Calculated properties

r2SCAN run on V8Nb3Ti in No. 156 finished: maximum phonon energy = 42 meV
PBEsol+SOC run on GaAuZr in No. 187 finished: maximum phonon energy = 31 meV
PBEsol on HSE06 bands run on hexagonal lanthana, CB electrons (remark: The power factor isn't converged with the carriers' mesh of wavevectors) finished: maximum phonon energy = 70 meV
r2SCAN run on Ru2Zr in No. 194 finished: maximum phonon energy = 36 meV